With rVV10, we obtain for tetradymite (Bi2Te2S) (R-3m) (+3.6% shear strain between [11-20] and [0001]) a strain energy per atom of 2.631 meV per atom and a shear stress of 0.694 GPa.

Calculations on Bi2OS2 (P4/nmm) (biaxial ε_∥ = -3%, (110) plane) with r2SCAN+D3(BJ) yield a strain energy per atom of 22.38 meV per atom and a mean in-plane stress σ_∥ (positive = tensile) of -5.944 GPa.

With DFT-PBEsol, we obtain for 4H-SiC (P63mc) (+1% biaxial strain in the (10-10) plane) a strain energy per atom of 3.031 meV per atom and a mean in-plane stress σ_∥ (positive = tensile) of 5.313 GPa.

With DFT-PBEsol, we obtain for Ag3CuLaSi2 (Amm2) ((001) plane strained biaxially by +3%, remaining dimensions unchanged) (remark: doubtful) a strain energy per atom of 20.75 meV per atom.

With DFT (r2SCAN), we obtain for karrooite (MgO5Ti2) (Cmcm) (strained +5.4% in shear between [010] and [100]) a strain energy per atom of 5.722 meV per atom and a shear stress of 2.995 GPa.

With DFT-PBEsol, we obtain for CdHg4Se3Te2 (Imm2) ((001) plane strained biaxially by +1.6%, remaining dimensions unchanged) a strain energy per atom of 4.788 meV per atom and a mean in-plane stress σ_∥ (positive = tensile) of 1.492 GPa.

With DFT (r2SCAN), we obtain for Cl2Hg7O3 (Pbcm) (biaxial ε_∥ = +2%, (001) plane) a strain energy per atom of 4.137 meV per atom and a mean in-plane stress σ_∥ (positive = tensile) of 1.483 GPa.

Calculations on cadmoselite (CdSe) ((10-10) plane strained biaxially by +2%, remaining dimensions unchanged) with PET-OMat-S (machine-learned potential) yield a strain energy per atom of 7.097 meV per atom and a mean in-plane stress σ_∥ (positive = tensile) of 1.801 GPa.

Calculations on CaCl2N2 (C2/m) (biaxial ε_∥ = +0.8%, (001) plane) with rVV10 yield a strain energy per atom of 0.334 meV per atom and a mean in-plane stress σ_∥ (positive = tensile) of 0.268 GPa.

Calculations on O4TeZn (P2/c) ((010) plane strained biaxially by +3.6%, remaining dimensions unchanged) with r2SCAN+D3(BJ)-ATM+SOC yield a strain energy per atom of 31.31 meV per atom and a mean in-plane stress σ_∥ (positive = tensile) of 11.48 GPa.

Calculations on Al2Ga3Zr3 (Pmmm) (biaxial ε_∥ = +0.75%, (100) plane) with PET-OMat-S (machine-learned potential) yield a strain energy per atom of 1.242 meV per atom and a mean in-plane stress σ_∥ (positive = tensile) of 1.376 GPa.

Calculations on Sc3In2Al2N7 (R-3m) (-2% biaxial strain in the (0001) plane) with DFT-PBEsol yield a strain energy per atom of 13.87 meV per atom and a mean in-plane stress σ_∥ (positive = tensile) of -10.71 GPa.

Calculations on Zn5HgSe3Te3 (P3m1) (+6.75% shear strain between [11-20] and [1-100]) with DFT (r2SCAN) yield a strain energy per atom of 8.428 meV per atom and a shear stress of 1.520 GPa.

Calculations on Pd2Ta3 (I4/mmm) (biaxial ε_∥ = -3%, (100) plane) with PET-OMAD-S (machine-learned potential) yield a strain energy per atom of 12.36 meV per atom and a mean in-plane stress σ_∥ (positive = tensile) of -4.056 GPa.

With PET-MAD-S 1.6 (machine-learned potential), we obtain for GePd2 (P4/nmm) ((001) plane strained biaxially by +2.4%, remaining dimensions unchanged) a strain energy per atom of 17.28 meV per atom and a mean in-plane stress σ_∥ (positive = tensile) of 6.981 GPa.

With GFN1-xTB (tight binding), we obtain for Ru8Ta (I4/mmm) (uniaxial [001] strain of -0.5%) a strain energy per atom of 0.154 meV per atom and a uniaxial tensile stress (negative in compression) of -1.408 GPa.

Calculations on GaInO4Zn (R3m) (strained +3% in shear between [0001] and [11-20]) with PET-OMAD-S (machine-learned potential) yield a strain energy per atom of 1.934 meV per atom and a shear stress of 1.786 GPa.

With SevenNet-l3i5 (machine-learned potential), we obtain for ClF6K (R-3) (uniaxial [11-20] strain of +0.75%) (remark: doubtful) a strain energy per atom of 0.056 meV per atom and a uniaxial tensile stress (negative in compression) of 0.155 GPa.

With WC, we obtain for C2SiTi (R3m) (uniaxial [0001] strain of +1%) a strain energy per atom of 1.180 meV per atom and a uniaxial tensile stress (negative in compression) of 3.272 GPa.

Calculations on GaAl3N4 (P3m1) (-0.75% uniaxial strain along [0001]) with CHGNet 0.3.0 (machine-learned potential) yield a strain energy per atom of 0.395 meV per atom and a uniaxial tensile stress (negative in compression) of -1.499 GPa.

Calculations on MgSe6Sn5 (C2/m) (strained +1.8% in shear between [100] and [010]) with MACE-MPA-0 (machine-learned potential) yield a strain energy per atom of 0.513 meV per atom and a shear stress of 0.341 GPa.

With GAM, we obtain for Hg3ZnSeTe3 (Pmm2) (+2.4% biaxial strain in the (001) plane) a strain energy per atom of 3.881 meV per atom and a mean in-plane stress σ_∥ (positive = tensile) of 0.776 GPa.

Calculations on Co3CrS4 (P-43m) (biaxial ε_∥ = +1%, (001) plane) with DFT-PBEsol yield a strain energy per atom of 1.467 meV per atom and a mean in-plane stress σ_∥ (positive = tensile) of 1.556 GPa.

With DFT (r2SCAN), we obtain for Pb3SnSeTe3 (P4/mmm) (+1% biaxial strain in the (001) plane) a strain energy per atom of 2.536 meV per atom and a mean in-plane stress σ_∥ (positive = tensile) of 1.198 GPa.

With MACE-MPA-0 (machine-learned potential), we obtain for Ca4Cl5P (C2/m) (uniaxial [100] strain of +2%) a strain energy per atom of 1.818 meV per atom and a uniaxial tensile stress (negative in compression) of 0.973 GPa.

Calculations on AuIn2Ti3 (P4/mmm) (biaxial ε_∥ = +3%, (001) plane) with PET-OMat-S (machine-learned potential) yield a strain energy per atom of 11.91 meV per atom and a mean in-plane stress σ_∥ (positive = tensile) of 3.048 GPa.

With DFT (r2SCAN), we obtain for β-O3W (Pbcn) (uniaxial [100] strain of +1%) a strain energy per atom of 0.863 meV per atom and a uniaxial tensile stress (negative in compression) of 0.162 GPa.

Calculations on GeILaZn (R-3m) ((0001) plane strained biaxially by +3.6%, remaining dimensions unchanged) with PET-OMat-S+D3(BJ) (machine-learned potential) yield a strain energy per atom of 21.74 meV per atom and a mean in-plane stress σ_∥ (positive = tensile) of 3.131 GPa.

With DFT (r2SCAN), we obtain for Cd2MgO4Zn (R3m) (strained +3.6% in shear between [0001] and [11-20]) a strain energy per atom of 0.746 meV per atom and a shear stress of 0.482 GPa.

Calculations on wolframite-type InO4V (P2/c) ((100) plane strained biaxially by +1.5%, remaining dimensions unchanged) with DFT (r2SCAN) yield a strain energy per atom of 5.903 meV per atom and a mean in-plane stress σ_∥ (positive = tensile) of 5.553 GPa.

With GFN1-xTB (tight binding), we obtain for γ-Si3N4 (Fd-3m) (+0.8% uniaxial strain along [001]) a strain energy per atom of 0.716 meV per atom and a uniaxial tensile stress (negative in compression) of 3.173 GPa.

Calculations on La4CoBiSb (Amm2) (+3% uniaxial strain along [100]) with MACE-MPA-0 (machine-learned potential) yield a strain energy per atom of 4.645 meV per atom and a uniaxial tensile stress (negative in compression) of 1.588 GPa.